Simulation summary

## CaCu3Ni4O12 (Im-3)
r2SCAN results
unit cell volume (Z = 2): 361.6 Å³
volume per atom: 9.040 Å³

## IrTcF8 (C2/c)
r2SCAN results
unit cell volume (40 atoms): 515.6 Å³

## face-centered cubic Mo
r2SCAN+rVV10 results
unit cell volume (4 atoms): 63.28 Å³

## GaSe (C2/m)
r2SCAN+D3(BJ) results
remark: doubtful
unit cell volume (8 atoms): 200.8 Å³

## Cd2SnS3 (P-3m1)
PBEsol results
unit cell volume (6 atoms): 126.4 Å³

## MnNi4Be2Bi (P4/nmm)
r2SCAN+rVV10 results
unit cell volume: 201.0 Å³
number of atoms in the cell: 16
volume per atom: 12.56 Å³

## HgTe (F-43m)
PBE results
unit cell volume: 293.4 Å³
number of atoms in the cell: 8

## CoNiSn8 (C222)
PBEsol results
unit cell volume (20 atoms): 435.1 Å³

## Ti2SnPtS8 (P3m1)
GFN1-xTB (tight binding) results
remark: doubtful: it relaxed to a cell whose proportions differ from the given one's by over 8%
unit cell volume: 204.7 Å³
number of formula units Z: 1
volume per atom: 17.06 Å³

## Li3YAs2 (P-3m1)
HSE12 results
unit cell volume: 103.9 Å³
number of atoms in the cell: 6
volume per atom: 17.31 Å³

## M'-type YTaO4
BLYP results
unit cell volume (Z = 2): 156.5 Å³

## PtSn4 (Ccce)
PET-MAD-S 1.6 (machine-learned potential) results
unit cell volume (Z = 4): 480.5 Å³
volume per atom: 24.03 Å³

## Pb6SeSTe4 (C2/m)
PBEsol results
unit cell volume: 747.2 Å³
number of formula units Z: 2

## Sr4CoAg3 (R-3m)
r2SCAN results
remark: not the ground state
unit cell volume (hexagonal axes): 699.9 Å³
number of atoms in the cell: 24
volume per atom: 29.16 Å³

## La2RhAs2 (P63/mmc)
r2SCAN results
unit cell volume (Z = 2): 250.7 Å³

## Na2Ag2SeS (P4mm)
PET-OMAD-S (machine-learned potential) results
unit cell volume: 121.0 Å³
number of formula units Z: 1
volume per atom: 20.16 Å³

## Sn2Pb2SSeTe2 (R3m)
PBEsol results
unit cell volume (hexagonal axes): 695.0 Å³
number of formula units Z: 3

## TlBiIn2Br6 (P21/c)
r2SCAN+rVV10 results
unit cell volume: 689.4 Å³
number of atoms in the cell: 20

## CrCo4 (I4/m)
r2SCAN results
remark: doubtful
unit cell volume (Z = 2): 111.7 Å³

## Pd2AgSn (P4/mmm)
WC results
unit cell volume (8 atoms): 132.2 Å³

## GaGe2Si4As (C2/m)
r2SCAN results
unit cell volume (32 atoms): 686.4 Å³
volume per atom: 21.45 Å³

## MgCd3S2Se2 (Cm)
PBEsol results
unit cell volume (16 atoms): 414.4 Å³
volume per atom: 25.90 Å³

## Zn4SnSiO8 (I-4)
rigid-ion Morse (force field) results
unit cell volume: 346.5 Å³
number of formula units Z: 2
volume per atom: 12.38 Å³

## La6Sc4Al5SiO23N (C2)
HSE06 results
unit cell volume: 2045 Å³
number of formula units Z: 4
volume per atom: 12.78 Å³

## hexagonal Sb2Te (P-3m1)
HSE06+D3(BJ) results
unit cell volume (Z = 3): 266.3 Å³

## Ta5Nb2Pt (C2/m)
r2SCAN results
unit cell volume (Z = 2): 280.3 Å³
volume per atom: 17.52 Å³

## Mg2RhIn5 (Cmcm)
r2SCAN results
unit cell volume: 704.3 Å³
number of atoms in the cell: 32
volume per atom: 22.01 Å³

## La4Se3O4 (Amm2)
r2SCAN results
unit cell volume: 465.9 Å³
number of atoms in the cell: 22

## Au7Ag2 (P-31m)
HSE06 results
unit cell volume (Z = 1): 157.7 Å³
volume per atom: 17.53 Å³

## Ti2MoAu (Fm-3m)
HSE06 results
unit cell volume: 253.9 Å³
number of atoms in the cell: 16
volume per atom: 15.87 Å³

## Ir3VO8 (Cmmm)
PET-OMat-S (machine-learned potential) results
unit cell volume (Z = 2): 260.4 Å³
volume per atom: 10.85 Å³

## NdVO4 (I41/amd)
PBEsol results
unit cell volume: 343.4 Å³
number of formula units Z: 4